Simulation summary

Compound	Symmetry	System	Theory	Remark	Result
LaSbTe3	P4/nmm	-	r2SCAN+rVV10	-	largest atomic moment 0.43 μB; magnetisation 0.00 T; size of the spin polarisation at Fermi level 0.00 %; lead of parallel spins over the best other order -9 meV per magnetic atom
NbVCo2Ge2	Pm	-	r2SCAN	-	elastic constant (C11) 331 GPa; elastic constant (C12) 122 GPa; elastic constant (C13) 126 GPa; elastic constant (C22) 332 GPa; elastic constant (C23) 125 GPa; elastic constant (C33) 329 GPa
Ca4Fe9O17	C2	-	Boltzmann equation in r2SCAN+rVV10	-	share of the lattice thermal conductivity that is tunnelling between modes at 300 K by the Boltzmann equation in r2SCAN 15.20 %; mean width of the phonons, as a share of their frequency, at 300 K by the Boltzmann equation in r2SCAN 2.41 %
ordered Cd0.5Zn0.5O	P3m1	+1% [1-100] uniaxial strain, lateral dimensions fixed	r2SCAN	-	energy relative to the unstrained cell 0.583 meV/atom; uniaxial stress, positive in tension 1.444 GPa
Pd(111) on Nb2O5(111) (B-type pentoxide structure)	-	-	r2SCAN+rVV10	this method failed a lab check: a work of adhesion's change between two substrates	work of separation 1.05 J/m²; work of adhesion (at most twice the metal's surface energy) 1.05 J/m²; contact angle 116 degrees
Lu2ZrS5	C2/c	-	HSE06	-	calculated least direct gap 2.53 eV
AsScSeTe2	R-3m	-	rVV10	-	formation energy -0.67 eV per atom
NaGd2Te3	Immm	(103) surface	r2SCAN	-	surface energy 0.36 J/m²
Sc3TeCl7	P3m1	-	r2SCAN+rVV10 shifted to the HSE06 gap	-	refractive index at 589 nm (across c) 2.15; refractive index at 589 nm (along c) 2.06
MgFeO3	R-3	-	r2SCAN+U	-	field gradient Vzz (Mg) 0.70 ×10²¹ V/m²; field gradient's asymmetry (Mg) 0.00; quadrupole coupling size (Mg) 3.37 MHz; highest NQR line (Mg) 1.01 MHz; field gradient Vzz (Fe) 3.14 ×10²¹ V/m²; field gradient's asymmetry (Fe) 0.00
Rb2Sc2F4Br3Cl	I4mm	under biaxial strain of -3% in the (001) plane	r2SCAN	-	calculated band gap 3.97 eV
TaB (111) (CrB type) with an Al (111) overlayer	-	-	r2SCAN+rVV10	-	work of separation 3.18 J/m²; work of adhesion (at most twice the metal's surface energy) 2.06 J/m²; contact angle 0 degrees; spacing 1.88 Å
BaSrMgAg	F-43m	-	r2SCAN	-	formation energy -0.08 eV per atom
marcasite-type ruthenium dinitride	-	-	r2SCAN	-	highest phonon frequency 1046 cm-1; mean phonon frequency 467 cm-1; Debye temperature of the mean phonon frequency 896 K; widest phonon gap 194 cm-1; zero point energy 86.9 meV/atom; isochoric specific heat at 298 K 0.385 J/(g K)
CdC2O4·3H2O	P-1	n-type carriers	HSE06+SOC	The electrons are so heavy that they may hop rather than move in bands, which the calculation assumes	Seebeck coefficient at 300 K (doping 1e+18 per cm³) -744 μV/K; Seebeck coefficient at 300 K (doping 1e+19 per cm³) -546 μV/K; Seebeck coefficient at 300 K (doping 1e+20 per cm³) -347 μV/K; Seebeck coefficient at 300 K (doping 1e+21 per cm³) -149 μV/K
SrSnTeO6 (0001) surface	P312	top layer a half-occupied layer of Sr, then 3 O	r2SCAN	-	filled surface states above valence top 0.24 eV; tensile surface stress averaged over directions -1.1 N/m
Ce6Pd16Al7	I4mm	-	r2SCAN	-	formation energy -0.78 eV per atom
CaSb3O6	R-3	-	r2SCAN	-	density 5.25 g/cm³; energy above competing phases 237 meV/atom; cohesive energy 4.32 eV/atom; states at Fermi level 0.30 per eV per atom
chalcopyrite silver aluminum telluride	-	+3% biaxial (100) strain at constant perpendicular cell length	PBEsol	-	hole mass (harmonic mean over directions) 0.216 m_e; energy relative to the unstrained cell 16.18 meV/atom; mean in-plane stress, positive in tension 2.826 GPa
ordered CuGaTe1.5S0.5 (11-1) surface	C2	top layer CuGaTeS, then Cu, from the bulk band edges	r2SCAN+rVV10	-	surface ionization energy 4.87 eV
Co3Ga	P4/mmm	-	r2SCAN	-	magnetic moment 1.23 μB per atom
Ru2CoPtNi2	P4mm	-	LDA	-	elastic constant C13 231.9 GPa; elastic constant C33 402.9 GPa; elastic constant C44 182.2 GPa; largest spin moment on one atom 0.727 μB; magnetocrystalline anisotropy (positive for an easy axis) 0.007 meV/atom; magnetocrystalline anisotropy per volume (positive for an easy axis) 0.096 MJ/m³
Ca3SbP	C2/m	-	r2SCAN+rVV10 shifted to the HSE06 gap	-	refractive index at 589 nm (along b) 3.28; refractive index at 589 nm (at 26° from a) 3.37; refractive index at 589 nm (at 10° from c) 3.49
Rb2PtBrCl3	Amm2	-	HSE06	-	calculated band gap 3.24 eV